{"compound": "monoclinic Li₂MgNpS₄", "space_group": "P2/m, #10", "method": "DFT-r2SCAN", "magnetic moment [μB/atom]": 0.00}